First-principles data

| Compound | Symmetry | System | Method | Remark | Result | observed |
|---|---|---|---|---|---|---|
| sphalerite zinc selenide | - | (110)-plane biaxial strain: +3%, cell clamped out of plane | WC | - | E_strained − E_unstrained 16.72 meV atom⁻¹; mean in-plane stress σ∥ (positive = tensile) 4.083 GPa | - |
| Mg2Fe2O5 | Cmcm | - | r²SCAN+rVV10 | - | theoretical minimum direct band gap 1.10 eV | - |
| SrGeSeS | Cmc2_1 | - | HSE06 | - | theoretical energy gap 1.9 eV | - |
| La3Al | Pm-3m | - | PBEsol, harmonic | - | lowest zone-centre optic phonon wavenumber calculated with PBEsol (negative when imaginary) 42 cm^-1; highest Γ-point phonon frequency without LO-TO splitting (PBEsol) 158 cm^-1; min ωph(q) over cell-doubling q (PBEsol, < 0 if imaginary) 36 cm^-1; GGA-PBEsol frequency of the leading phonon instability (negative, 0 if absent) 0 cm^-1; maximum phonon frequency (PBEsol) 191 cm^-1; centroid of the PBEsol phonon density of states 92 cm^-1 | - |
| Re2SbO6 | C2/c | - | r2SCAN | - | magnetic moment per atom 0.0 μB/atom | - |
| hexagonal close-packed silver | - | (0001) in-plane biaxial strain of -0.5% | GFN1-xTB (tight binding) | - | lowest Γ-point phonon frequency excluding acoustic modes (imaginary reported as negative) 63.45 cm^-1 | - |
| W2S3Se | Pmn2_1 | two-dimensional (2D) nanosheet, 1 layer thick | PBE+D3(BJ) | - | cleaving energy 0.6 J/m^2 | - |
| AlTeBr | Pca21 | orbitals: Al Br Te | r²SCAN+rVV10 | - | theoretical offset of the lowest direct gap above the band gap Eg in a free-standing single layer 0.07 eV; single-layer E_vac − E_VBM (E_vac − EF for a metal) 7.01 eV; work function difference ΔΦ between the two faces of a free-standing layer 0.00 eV; theoretical bandgap difference ΔEg (isolated layer minus bulk crystal) 0.30 eV; areal magnetization of an isolated monolayer 0 μB per nm² | - |
| Hf12Ta2Sn | R-3 | - | r2SCAN | - | bulk modulus B0 118 GPa | - |
| magnesium germanium nitride (MgGeN2) | R-3m | - | mBJ | - | conduction-band effective mass 0.45 m_0 | - |
| AlBN2 | R3m | -0.5% uniaxial strain along [0001] | PBEsol | without LO-TO splitting | top zone-centre optical mode 1031 cm^-1 | - |
| CaPtSi | Pnma | - | PBE | - | mass per unit volume 7.69 g/cm^3; energy above the convex hull of competing phases 38 meV atom⁻¹; E_coh 4.94 eV atom⁻¹; total DOS at the Fermi energy 0.47 per eV per atom | - |
| YC4 | Cmcm | - | r2SCAN | - | mass per unit volume 4.00 g/cm^3; energy above the convex hull of competing phases 90 meV atom⁻¹; E_coh 7.07 eV atom⁻¹; total DOS at the Fermi energy 0.12 per eV per atom | - |
| rutile GeO2 | P42/mnm | (100) surface, 8.9 Å film | r2SCAN | - | average nearest-neighbour interatomic distance 1.848 Å; slab thickness between the outermost nuclei 8.557 Å; shortest interatomic distance 1.815 Å | - |
| SrS4O13 | P1 | - | a learned potential, on a structure that the potential relaxed and DFT didn't | - | V_MLIP (MLIP-relaxed geometry, not DFT-relaxed) 14.45 Å³ per atom; MLIP formation energy (MLIP-relaxed structure, no DFT relaxation) -1.671 eV atom⁻¹; energy relative to competing phases from a machine-learning potential, on a geometry optimized with the potential but not with DFT 32 meV atom⁻¹ | - |
| Hf5BeGe3 | P6_3/mcm | - | r2SCAN | - | magnetic moment per atom 0.0 μB/atom | - |
| Pd3P2Se6S2 | P-3m1 | - | r2SCAN | - | optical dielectric constant 7.32 | - |
| InZrSe2 | P-3m1 | - | r2SCAN | - | mass per unit volume 5.90 g/cm^3; energy above the convex hull of competing phases 52 meV atom⁻¹; E_coh 4.42 eV atom⁻¹; total DOS at the Fermi energy 0.40 per eV per atom | - |
| IrSi2 | Fm-3m | - | r2SCAN | - | cell volume per atom 15 Å³ per atom | - |
| YMn2PdO6 | Cmmm | - | r2SCAN | - | E_f -2.2 eV atom⁻¹ | - |
| Ti2N2IBr | Pmm2 | - | r2SCAN | - | magnetic moment per atom 0.0 μB/atom | - |
| SiGe | P-3m1 | under uniaxial strain of +2.4% in the [0001] direction | r2SCAN | - | cell parameter a 3.896 Å; c lattice constant 6.615 Å; mass per unit volume 3.847 g/cm^3; average nearest-neighbour interatomic distance 2.407 Å; smallest first-neighbour distance of germanium 2.428 Å; distance from germanium to the furthest atom in its first coordination sphere 2.453 Å | - |
| hexagonal diamond Si | P63/mmc | +1.5% uniaxial strain along [11-20] | AM05 | doubtful: the gap is so narrow that the bands may be crossed or inverted | theoretical smallest valence-to-conduction band gap at the same k-point 0.813 eV | unstrained Si (Fd-3m): smallest direct gap 3.4 eV (300 K) |
| CdAl2Te4 | I-42m | - | HSE06+D3 | - | magnetic moment per atom 0.0 μB/atom | - |